triclinic Mn$_{3}$TeO$_{8}$ in P1 by r²SCAN+U (remark: the magnetic order is undecided) → total spin moment 0.00 μB per formula unit